Computed values

With r2SCAN meta-GGA, we obtain for raspite (lead tungstate) (space group P2_1/c) (at a temperature of 600 K) a frequency below which heat is carried (50%) of 39 cm-1 and a frequency below which heat is carried (90%) of 456 cm-1.

With r2SCAN+rVV10, we obtain for Ba2TaAs3 (space group Cmcm) (at a temperature of 600 K) a frequency below which heat is carried (50%) of 45 cm-1 and a frequency below which heat is carried (90%) of 106 cm-1.

With r2SCAN meta-GGA, we obtain for Pr4O4Se3 (space group Amm2) (at 600 K) a frequency below which heat is carried (50%) of 55 cm-1 and a frequency below which heat is carried (90%) of 309 cm-1.

Calculations on ScSbO4 (space group Cmmm) (at 300 K) with r2SCAN meta-GGA yield a frequency below which heat is carried (50%) of 108 cm-1 and a frequency below which heat is carried (90%) of 291 cm-1.

With r2SCAN+U, we obtain for La4NiCo3O12 (space group P-1) (at a temperature of 300 K) a frequency below which heat is carried (50%) of 58 cm-1 and a frequency below which heat is carried (90%) of 246 cm-1.

With r2SCAN meta-GGA, we obtain for CoInCr4Se8 (space group F-43m) (at a temperature of 600 K) a frequency below which heat is carried (50%) of 41 cm-1 and a frequency below which heat is carried (90%) of 127 cm-1.

With r2SCAN meta-GGA, we obtain for La4Al2O9 (space group P21/c) (at 300 K) a frequency below which heat is carried (50%) of 42 cm-1 and a frequency below which heat is carried (90%) of 146 cm-1.

Calculations on pyrite-type ruthenium disulfide (space group Pa-3) (at a temperature of 600 K) with r2SCAN meta-GGA yield a frequency below which heat is carried (50%) of 115 cm-1 and a frequency below which heat is carried (90%) of 290 cm-1.

Calculations on LuBiO2 (space group R-3m) (at a temperature of 300 K) with r2SCAN meta-GGA yield a frequency below which heat is carried (50%) of 67 cm-1 and a frequency below which heat is carried (90%) of 263 cm-1.

Calculations on Ca3Cr2Ti3O12 (space group Ia-3d) (at a temperature of 300 K) with r2SCAN+U yield a frequency below which heat is carried (50%) of 59 cm-1 and a frequency below which heat is carried (90%) of 165 cm-1.

Calculations on Ba2Mn2Bi2O (space group P63/mmc) (at 300 K) with r2SCAN+rVV10 yield a frequency below which heat is carried (50%) of 44 cm-1 and a frequency below which heat is carried (90%) of 69 cm-1.

Calculations on Ba2AlSbO6 (space group Fm-3m) (at a temperature of 600 K) with r2SCAN meta-GGA yield a frequency below which heat is carried (50%) of 79 cm-1 and a frequency below which heat is carried (90%) of 311 cm-1.